- SrLuCuTe3 (Cmcm): r2SCAN+rVV10 unit cell volume 685.7 Å³, number of formula units Z 4
- Mg-Pt compound MgPt (R-3m, rhombohedral): DFT-r2SCAN unit cell volume (hexagonal axes) 96.30 Å³, number of formula units Z 3
- Ta-Fe-Ru compound Ta6FeRu (C2/m, monoclinic): MACE-MPA-0 (machine-learned potential) unit cell volume 533.8 Å³, number of formula units Z 4
- Fr8Pd4SbP3 (Imm2, orthorhombic): PET-MAD-S 1.6 (machine-learned potential) unit cell volume 1175 Å³, number of formula units Z 2
- copper gallium aluminum oxide Cu3GaAl8O15 (P1, triclinic): DFT-r2SCAN unit cell volume 260.6 Å³, number of atoms in the cell 27
- Ge3As2P (C2/m, monoclinic): rev-vdW-DF2 unit cell volume 547.7 Å³, number of atoms in the cell 24
- calcium manganese iron germanide CaMnFeGe2 (I-4m2, tetragonal): DFT-r2SCAN unit cell volume 179.8 Å³, number of atoms in the cell 10
- Sc-Pt-Zn compound ScPt4Zn3 (I4/mmm, tetragonal): DFT-r2SCAN unit cell volume 237.9 Å³, number of atoms in the cell 16
- Ti-Ta-Mo compound TiTaMo2 (P4mm, tetragonal): DFT-r2SCAN unit cell volume (Z = 1) 65.41 Å³, volume per atom 16.35 Å³
- Cd2Y (Fd-3m): DFT-PBEsol unit cell volume 553.0 Å³, number of formula units Z 8
- BN (P-6m2): DFT (LDA) unit cell volume 34.61 Å³, number of formula units Z 2
- Cd4ZnSTe4 (Imm2, orthorhombic): PET-MAD-S 1.6 (machine-learned potential) unit cell volume 633.9 Å³, number of formula units Z 2
- K2H (P-3m1): DFT-r2SCAN unit cell volume (Z = 1) 112.0 Å³
- gillespite (BaFeSi4O10): revPBE+D3 (remark: D3 may have made this false) unit cell volume (Z = 4) 930.6 Å³
- barium strontium magnesium arsenide BaSr3Mg2As4 (Cm, monoclinic): DFT-HSE06 unit cell volume 597.6 Å³, number of atoms in the cell 20, volume per atom 29.88 Å³
- TiSe2I2 (C2/m): r2SCAN+D3(BJ)-ATM unit cell volume (20 atoms) 610.1 Å³, volume per atom 30.50 Å³
- Sr2IrPtCN (F222): MS-B86bl unit cell volume (48 atoms) 941.8 Å³
- RbKSbF5 (Cmcm, orthorhombic): r2SCAN+rVV10 unit cell volume (Z = 4) 543.7 Å³
- Mo2Se3Te (Imm2, orthorhombic): rev-vdW-DF2 unit cell volume 521.9 Å³, number of formula units Z 4, volume per atom 21.75 Å³
- V2IrRh5 (Amm2): PET-OMAD-S (machine-learned potential) unit cell volume (16 atoms) 211.9 Å³
- NaMn2AsO (P4mm): DFT-r2SCAN unit cell volume (5 atoms) 89.85 Å³
- La4Zn2O (I4/mmm): DFT-r2SCAN unit cell volume (14 atoms) 377.4 Å³
- MnCo2Al (Fm-3m): MACE-MPA-0 (machine-learned potential) unit cell volume (16 atoms) 187.3 Å³
- Y-Pd-Au-Al compound Y2PdAuAl4 (Amm2, orthorhombic): DFT-r2SCAN unit cell volume 305.7 Å³, number of formula units Z 2